## Al2 Fe3 Ge1 (10-12) (P63/mmc)
r2SCAN+rVV10 results
WF: 4.22 eV

## Ti3Fe2Zn (P4/mmm)
DFT-HSE06 results
lowest zone-centre optic mode frequency (negative when imaginary): 120.5 cm^-1

## SrCa2CdBr8 (P2/m)
r2SCAN+rVV10 shifted to the HSE06 gap results
lowest photon energy with direct absorption coefficient α_dir ≥ 1 μm⁻¹: 4.53 eV
calculated absorption onset energy minus bandgap: 0.07 eV
lowest photon energy with direct absorption coefficient α_dir ≥ 10 μm⁻¹: 5.09 eV
direct-transition absorption coefficient α(589 nm): 0.00 per μm
photovoltaic efficiency limit of a 0.5 μm film from direct optical transitions: 0.0 %

## In4 Ni8 Ta1 Te8 (P63/mmc)
r2SCAN+rVV10 results
G: 41 GPa
elastic modulus (E): 105 GPa

## Ba1 O4 Se1 (P21/c)
DFT-r2SCAN results
rms atomic displacement of barium per Cartesian direction at 0 K: 0.039 Å
rms atomic displacement of selenium per Cartesian direction at 0 K: 0.039 Å
rms atomic displacement of oxygen per Cartesian direction at 0 K: 0.069 Å

## Mg1 Se2 Zn1 (P3m1), Vac_Zn, growth conditions most conducive to defect formation
r2SCAN+rVV10 with HSE06 band edges results
defect formation energy with E_F halfway between the VBM and CBM: 1.52 eV

## Sc2 Te3 (R-3m)
r2SCAN+rVV10 results
C11: 78.5 GPa
C12: 19.1 GPa
C13: 12.5 GPa
C33: 41.6 GPa
C44: 12.9 GPa
C14: -3.1 GPa

## Ca3 Zn2 (P42/mnm)
DFT-r2SCAN results
heat of formation: -0.20 eV per atom

## Au7 Ca3 Pd2 (R-3m)
DFT-r2SCAN results
average atomic basin volume of calcium from Bader analysis: 14.3 Å^3
average atomic basin volume of palladium from Bader analysis: 19.5 Å^3
average atomic basin volume of gold from Bader analysis: 23.1 Å^3

## Ga1 Mg2 (P-62c)
DFT-r2SCAN results
density of electronic states g(E) within roughly 0.4 eV on either side of the Fermi level: 0.312 states/eV per atom

## As2 Th1 (Pnma)
r2SCAN with spin–orbit coupling results
remark: The undoped crystal's own electrons and holes change the coefficient by 10 μV/K or more up to 10²⁰ per cm³ at 300 K, up to 10²⁰ at 600 K and up to 10²⁰ at 900 K, and the second set's often at heavier doping and lower temperature too. Those values hang on the overlap, and on giving electrons and holes the same relaxation time. r2SCAN can close a real gap. HSE06 gives these bands no gap
σ/τ (undoped, 300 K): 11 ×10¹⁸ per Ω m s
σ/τ (undoped, 600 K): 15 ×10¹⁸ per Ω m s
σ/τ (undoped, 900 K): 19 ×10¹⁸ per Ω m s

## Fm-3m KCl(100) on Fm-3m PbSe(100)
r2SCAN+rVV10 results
interface separation energy: 0.445 J m-2
minimum interfacial distance: 3.27 Å
potential step due to the interface dipole: -0.778 eV

## Ag1 O4 Rb1 Se1 (P63)
DFT-HSE06 results
calculated smallest direct gap: 4.14 eV
bandgap calculated with spin–orbit coupling (SOC): 3.78 eV

## cubic Ta(110)/tetragonal FePt(101) interface
r2SCAN+rVV10 results
interface separation energy: 4.94 J m-2
minimum interfacial distance: 2.55 Å
contact potential difference Φ(Ta) − Φ(FePt): 0.17 eV

## Zr2PS2 (R-3m), (0001) surface
DFT-r2SCAN results
molecular NH3 adsorption energy (DFT, r2SCAN): -0.06 eV

## Se5 Sn1 Te5 Zr4 (P3m1), Bi_Te (site 5 of 5), 1 in every 15 substituted
DFT (LDA) results
remark: doubtful: it includes the strain energy of another functional's geometry
ΔE_sub: 1.58 eV

## Ba4NpN5 (I4), 237Np Mössbauer spectrum
DFT-r2SCAN results
isomer shift at Np nuclei (NpAl2 standard): -61 mm/s

## Au1 Bi3 O6 (Cmc21)
r2SCAN with spin–orbit coupling results
VB spin splitting: 49 meV
spin-splitting coefficient α_VB: 0.42 eV Å
spin splitting of the conduction band: 6 meV
conduction-band spin-splitting constant α: 0.21 eV Å

## Ag1 Cu8 Ni1 Pt2 (P2/m)
EAM (force field) results
remark: without LO-TO splitting
highest optical phonon frequency at Γ: 268 cm^-1

## Ag1 Cl6 Tl1 Zn2 (C2/c)
r2SCAN+rVV10 results
ΔE_hull: 41 meV/atom
E_coh per atom: 2.88 eV per atom
D_calc: 4.06 g/cm^3
E_form (SOC): -1.182 eV per atom

## orthorhombic Ru5Si3(010)/cubic LaRu2(110) interface
r2SCAN+rVV10 results
interface separation energy: 4.55 J m-2
minimum interfacial distance: 2.39 Å
contact potential difference Φ(Ru5Si3) − Φ(LaRu2): 0.813 eV

## Au6 In1 Ti1 (C2/m)
PET-OMAD-S (machine-learned potential) results
lowest zone-centre optic mode frequency (negative when imaginary): 50.66 cm^-1

## Ge3 Si1 V4 Zr4 (Cmcm)
DFT-r2SCAN results
net magnetic moment μ: 0.00 μ_B/atom

## Al4 Fe5 Ti1 (P4/mmm)
DFT-r2SCAN results
average atomic basin volume of titanium from Bader analysis: 9.0 Å^3
average atomic basin volume of iron from Bader analysis: 17.3 Å^3
average atomic basin volume of aluminum from Bader analysis: 7.1 Å^3